Computed values

beta-lead(II) oxide (space group Pbcm), 2 GPa | v2-sregTM | CBM effective mass 0.29 m₀
Ba1 S2 Te1 (space group Imm2) | r2SCAN+rVV10 | CBM effective mass 1.40 m₀